Simulation summary

At the HSE06+D3 level, monoclinic ZrTi₃Se₁₂ (Cm) (+1% strain along [100], no Poisson relaxation) shows a computed VBM–CBM gap of 0.78 eV.
According to r2SCAN+rVV10, orthorhombic Ru₄Co₂MnNi (Amm2) has a computed VBM–CBM gap of 0.00 eV.